At the HSE06 + SOC level, conduction electrons in Cd₂Se₃TeZn₂ (space group C2) shows a maximum power factor per unit relaxation time (PF/τ) at 300 K of 1.4 ×10¹⁰ W/(m K² s), a maximum power factor per unit relaxation time (PF/τ) at 600 K of 3.8 ×10¹⁰ W/(m K² s) and a maximum power factor per unit relaxation time (PF/τ) at 900 K of 6.8 ×10¹⁰ W/(m K² s).
At the r2SCAN + SOC level, electrons in IrAsS4 (space group C2/m) (remark: The undoped crystal's own electrons and holes change the coefficient by 10 μV/K or more up to 10¹⁹ per cm³ at 600 K and up to 10¹⁹ at 900 K, and the second set's often at heavier doping and lower temperature too. Those values hang on the gap, and on giving electrons and holes the same relaxation time. r2SCAN usually makes a gap too narrow. HSE06 gives these bands a gap of 0.91 eV) shows a (PF/τ)_max (300 K, abs(S) ≥ 100 μV/K) of 2.8 ×10¹⁰ W/(m K² s), a (PF/τ)_max (600 K, abs(S) ≥ 100 μV/K) of 9.1 ×10¹⁰ W/(m K² s) and a (PF/τ)_max (900 K, abs(S) ≥ 100 μV/K) of 28 ×10¹⁰ W/(m K² s).
At the HSE06 + SOC level, holes in chalcopyrite CdSnAs2 (space group I-42d) shows a maximum power factor per unit relaxation time (PF/τ) at 300 K of 7.2 ×10¹⁰ W/(m K² s), a maximum power factor per unit relaxation time (PF/τ) at 600 K of 26 ×10¹⁰ W/(m K² s) and a maximum power factor per unit relaxation time (PF/τ) at 900 K of 51 ×10¹⁰ W/(m K² s).
According to r2SCAN + SOC, conduction electrons in BaCdO₇P₂ (space group P1̄) has a maximum power factor per unit relaxation time (PF/τ) at 300 K of 3.3 ×10¹⁰ W/(m K² s), a maximum power factor per unit relaxation time (PF/τ) at 600 K of 9.2 ×10¹⁰ W/(m K² s) and a maximum power factor per unit relaxation time (PF/τ) at 900 K of 16 ×10¹⁰ W/(m K² s).
At the HSE06 + SOC level, electrons in KLiYF5 (space group P21/c) shows a maximum power factor per unit relaxation time (PF/τ) at 300 K of 3.3 ×10¹⁰ W/(m K² s), a maximum power factor per unit relaxation time (PF/τ) at 600 K of 9.4 ×10¹⁰ W/(m K² s) and a maximum power factor per unit relaxation time (PF/τ) at 900 K of 16 ×10¹⁰ W/(m K² s).
According to r2SCAN + SOC, holes in Dion–Jacobson Ca₂O₁₀RbTa₃ has a maximum power factor per unit relaxation time (PF/τ) at 300 K of 20 ×10¹⁰ W/(m K² s), a maximum power factor per unit relaxation time (PF/τ) at 600 K of 30 ×10¹⁰ W/(m K² s) and a maximum power factor per unit relaxation time (PF/τ) at 900 K of 36 ×10¹⁰ W/(m K² s).
According to r2SCAN + SOC, conduction electrons in rhombohedral AgBiSe₂ (remark: The undoped crystal's own electrons and holes change the coefficient by 10 μV/K or more up to 10¹⁸ per cm³ at 300 K, up to 10¹⁹ at 600 K and up to 10²⁰ at 900 K, and the second set's often at heavier doping and lower temperature too. Those values, of which some even have their sign reversed, hang on the gap, and on giving electrons and holes the same relaxation time. r2SCAN usually makes a gap too narrow. HSE06 gives these bands a gap of 0.38 eV) has a maximum power factor per unit relaxation time (PF/τ) at 300 K of 6.0 ×10¹⁰ W/(m K² s), a maximum power factor per unit relaxation time (PF/τ) at 600 K of 28 ×10¹⁰ W/(m K² s) and a maximum power factor per unit relaxation time (PF/τ) at 900 K of 61 ×10¹⁰ W/(m K² s).
According to r2SCAN + SOC, holes in FO₂Ta (space group Imma) has a maximum power factor per unit relaxation time (PF/τ) at 300 K of 26 ×10¹⁰ W/(m K² s), a maximum power factor per unit relaxation time (PF/τ) at 600 K of 47 ×10¹⁰ W/(m K² s) and a maximum power factor per unit relaxation time (PF/τ) at 900 K of 63 ×10¹⁰ W/(m K² s).
According to r2SCAN + SOC, holes in Bi₇O₁₈Ta₃ (space group C2/m) has a maximum power factor per unit relaxation time (PF/τ) at 300 K of 3.6 ×10¹⁰ W/(m K² s), a maximum power factor per unit relaxation time (PF/τ) at 600 K of 5.2 ×10¹⁰ W/(m K² s) and a maximum power factor per unit relaxation time (PF/τ) at 900 K of 5.9 ×10¹⁰ W/(m K² s).
At the r2SCAN + SOC level, conduction electrons in hexagonal diamond Si (remark: The undoped crystal's own electrons and holes change the coefficient by 10 μV/K or more up to 10¹⁸ per cm³ at 600 K and up to 10¹⁹ at 900 K, and the second set's often at heavier doping and lower temperature too. Those values hang on the gap, and on giving electrons and holes the same relaxation time. r2SCAN usually makes a gap too narrow. HSE06 gives these bands a gap of 0.95 eV) shows a (PF/τ)_max (300 K, abs(S) ≥ 100 μV/K) of 17 ×10¹⁰ W/(m K² s) and a (PF/τ)_max (600 K, abs(S) ≥ 100 μV/K) of 84 ×10¹⁰ W/(m K² s).
At the HSE06 + SOC level, electrons in HfO2 (space group Pbca) shows a maximum power factor per unit relaxation time (PF/τ) at 300 K of 4.8 ×10¹⁰ W/(m K² s) and a maximum power factor per unit relaxation time (PF/τ) at 600 K of 14 ×10¹⁰ W/(m K² s).
According to r2SCAN + SOC, holes in Ba₂Ca₃SrTe₆ (space group C2/m) has a maximum power factor per unit relaxation time (PF/τ) at 300 K of 5.3 ×10¹⁰ W/(m K² s), a maximum power factor per unit relaxation time (PF/τ) at 600 K of 14 ×10¹⁰ W/(m K² s) and a maximum power factor per unit relaxation time (PF/τ) at 900 K of 24 ×10¹⁰ W/(m K² s).